Calculated properties

monoclinic ordered Hg0.2Zn0.8S0.2Te0.7Se0.1 (#5)
functional: DFT-r2SCAN
cell volume V (40 atoms): 1090 Å³
volume per atom: 27.26 Å³

Hf2CCd (R3m)
functional: vdW-DF3-opt1
unit cell volume (hexagonal axes, 12 atoms): 205.7 Å³

B2 PdAl (#221)
functional: vdW-DF2
volume of the unit cell (2 atoms): 30.98 Å³

SrPd2BiP (I4mm)
functional: DFT-PBEsol
conventional cell volume: 212.6 Å³
number of atoms in the cell: 10

cubic Hf3SnO8 (#215)
functional: r²SCAN-L
conventional cell volume (Z = 1): 132.1 Å³
volume per atom: 11.01 Å³

orthorhombic SrMgN (#63)
functional: DFT-r2SCAN
cell volume V: 270.7 Å³
number of atoms in the cell: 12

CsCu2AsO4 (I4/mcm)
functional: DFT-r2SCAN
unit cell volume (32 atoms): 667.5 Å³

CO2 (Pbcn)
functional: rVV10
cell volume V (Z = 4): 170.9 Å³

orthorhombic RuP4 (ruthenium tetraphosphide) (#20)
functional: DFT-PBE
cell volume V: 314.0 Å³
number of atoms in the cell: 20

NaO2F2 (C2/m)
functional: DFT-PBEsol
conventional cell volume (10 atoms): 132.0 Å³
volume per atom: 13.20 Å³

wurtzite aluminium antimonide
functional: DFT-PBEsol
cell volume: 117.3 Å³
number of atoms in the cell: 4

Zn3CdTe2Se2 (Cmm2)
functional: PET-OMAD-S (machine-learned potential)
unit cell volume: 424.9 Å³
number of atoms in the cell: 16

Au4Ag3Cd2 (C2/m)
functional: DFT-r2SCAN
unit cell volume (18 atoms): 322.0 Å³
volume per atom: 17.89 Å³

open-framework elemental silicon (Si24)
functional: SevenNet-0 (machine-learned potential)
cell volume V (24 atoms): 528.4 Å³
volume per atom: 22.01 Å³

Cd3BiClI2 (Pm)
functional: HSE12s
unit-cell volume (7 atoms): 284.8 Å³
volume per atom: 40.68 Å³

cubic AgCu2Ti (#216)
functional: DFT-PBE
unit cell volume (16 atoms): 233.9 Å³
volume per atom: 14.62 Å³

trigonal Ti3NbAl2C2 (#156)
functional: DFT-r2SCAN
volume of the conventional unit cell (Z = 1): 112.1 Å³

monoclinic ordered Cd0.75Zn0.25Se (#6)
functional: DFT-r2SCAN
unit-cell volume (8 atoms): 218.1 Å³
volume per atom: 27.27 Å³

trigonal CdZn3S4 (#156)
functional: PET-OMAD-S (machine-learned potential)
cell volume V: 164.3 Å³
number of formula units Z: 1

tetragonal NaTiAs (#129)
functional: DFT-r2SCAN
unit cell volume: 125.7 Å³
number of formula units Z: 2
volume per atom: 20.95 Å³

HoCoO3 (Pnma)
functional: DFT-r2SCAN
unit cell volume: 201.6 Å³
number of formula units Z: 4

rhombohedral Y2Ni16Zn (#160)
functional: DFT-r2SCAN
volume of the unit cell (hexagonal axes, 57 atoms): 703.9 Å³

tetragonal Ta6W7InSb2 (#123)
functional: DFT-r2SCAN
volume of the unit cell: 298.2 Å³
number of atoms in the cell: 16
volume per atom: 18.64 Å³

monoclinic Rb2SnCd2Te4 (#12)
functional: DFT-HSE06
unit cell volume: 667.5 Å³
number of atoms in the cell: 18